Formula & Space group & Method & Result \\
\hline
marcasite-type RuP2 & Pnnm & LAK & volume of the conventional unit cell 89.70 Å³; number of formula units Z 2; volume per atom 14.95 Å³ \\
Ba$_2$PdAu$_3$Ga$_4$ & P$\bar{4}$m2 & PET-OMat-S (machine-learned potential) & conventional cell volume (10 atoms) 232.2 Å³; volume per atom 23.22 Å³ \\
W$_3$Mo$_3$Al$_2$ & Pmm2 & r2SCAN+D3(BJ)+SOC & volume of the conventional unit cell 120.5 Å³; number of formula units Z 1 \\
PbCuPF & P4/mmm & DFT-r2SCAN & unit cell volume (Z = 1) 75.40 Å³; volume per atom 18.85 Å³ \\
V$_2$Pd$_3$Zn & P4/mmm & PET-OMat-S (machine-learned potential) & cell volume 85.69 Å³; number of formula units Z 1; volume per atom 14.28 Å³ \\
TaO(PO$_4$) & Pnma & DFT-r2SCAN & unit cell volume 408.5 Å³; number of atoms in the cell 28; volume per atom 14.59 Å³ \\
CdHfN$_2$ & R$\bar{3}$m & AM05 & cell volume V (hexagonal axes, Z = 3) 149.3 Å³ \\
Sc$_3$Sb$_2$ & R$\bar{3}$m & HISS & unit-cell volume (hexagonal axes) 772.2 Å³; number of formula units Z 6 \\
ordered RbAgSe$_{0.5}$Te$_{0.5}$ & P$\bar{6}$m2 & vdW-DF3-opt2 & volume of the conventional unit cell (6 atoms) 189.4 Å³ \\
Zr$_2$CoSi$_2$ & C2/m & r2SCAN+rVV10 & volume of the unit cell 317.8 Å³; number of atoms in the cell 20 \\
SrAu$_2$AgZn$_2$ & P$\bar{3}$m1 & PBEsol+D3 & unit cell volume (6 atoms) 116.5 Å³ \\
NaAuC$_2$ & P$\bar{6}$m2 & MS2 & cell volume V (Z = 1) 86.89 Å³; volume per atom 21.72 Å³ \\